Computed values

r2SCAN+rVV10 predicts that FrCmCl4 (space group P-1) has a constant-volume heat capacity at 50 K of 1.37 k_B per atom, a constant-volume heat capacity at 100 K of 2.23 k_B per atom, a constant-volume heat capacity at 200 K of 2.75 k_B per atom, a constant-volume heat capacity at 298 K of 2.89 k_B per atom, a constant-volume heat capacity at 600 K of 2.97 k_B per atom and a constant-volume heat capacity at 1000 K of 2.99 k_B per atom.
r2SCAN+rVV10 predicts that SrThBr6 (space group Pmma) has a constant-volume heat capacity at 50 K of 98.4 J/(mol K), a constant-volume heat capacity at 100 K of 161.6 J/(mol K), a constant-volume heat capacity at 200 K of 188.8 J/(mol K), a constant-volume heat capacity at 298 K of 194.4 J/(mol K), a constant-volume heat capacity at 600 K of 198.4 J/(mol K) and a constant-volume heat capacity at 1000 K of 199.2 J/(mol K).
r²SCAN gives Ba2Si (space group Fm-3m) a constant-volume heat capacity at 50 K of 42.6 J/(mol K), a constant-volume heat capacity at 100 K of 61.8 J/(mol K), a constant-volume heat capacity at 200 K of 71.1 J/(mol K), a constant-volume heat capacity at 298 K of 72.9 J/(mol K), a constant-volume heat capacity at 600 K of 74.4 J/(mol K) and a constant-volume heat capacity at 1000 K of 74.7 J/(mol K).
r²SCAN predicts that RhAs2 (space group P2_1/c) has a constant-volume heat capacity at 50 K of 12.3 J/(mol K), a constant-volume heat capacity at 100 K of 39.3 J/(mol K), a constant-volume heat capacity at 200 K of 62.4 J/(mol K), a constant-volume heat capacity at 298 K of 68.7 J/(mol K), a constant-volume heat capacity at 600 K of 73.2 J/(mol K) and a constant-volume heat capacity at 1000 K of 74.4 J/(mol K).
r²SCAN gives Cs2NaTlF6 (space group Fm-3m) a constant-volume heat capacity at 50 K of 87 J/(mol K), a constant-volume heat capacity at 100 K of 157 J/(mol K), a constant-volume heat capacity at 200 K of 212 J/(mol K), a constant-volume heat capacity at 298 K of 230 J/(mol K), a constant-volume heat capacity at 600 K of 244 J/(mol K) and a constant-volume heat capacity at 1000 K of 248 J/(mol K).
r2SCAN+rVV10 gives SnGe7Te8 (space group R3m) a constant-volume heat capacity at 50 K of 211 J/(mol K), a constant-volume heat capacity at 100 K of 330 J/(mol K), a constant-volume heat capacity at 200 K of 379 J/(mol K), a constant-volume heat capacity at 298 K of 390 J/(mol K), a constant-volume heat capacity at 600 K of 397 J/(mol K) and a constant-volume heat capacity at 1000 K of 398 J/(mol K).
r2SCAN+U gives Ba2LaMoO6 (space group P2_1/c) a constant-volume heat capacity at 50 K of 60 J/(mol K), a constant-volume heat capacity at 100 K of 120 J/(mol K), a constant-volume heat capacity at 200 K of 184 J/(mol K), a constant-volume heat capacity at 298 K of 212 J/(mol K), a constant-volume heat capacity at 600 K of 238 J/(mol K) and a constant-volume heat capacity at 1000 K of 245 J/(mol K).
r²SCAN predicts that Hf4CoP (space group P4/mcc) has a constant-volume heat capacity at 50 K of 54.0 J/(mol K), a constant-volume heat capacity at 100 K of 104.4 J/(mol K), a constant-volume heat capacity at 200 K of 135.0 J/(mol K), a constant-volume heat capacity at 298 K of 142.8 J/(mol K), a constant-volume heat capacity at 600 K of 147.6 J/(mol K) and a constant-volume heat capacity at 1000 K of 148.8 J/(mol K).